Compound  Space group  Theory  Magnetic moment per formula unit [μB]
monoclinic BaAlSiN3  Cc  r2SCAN  0.00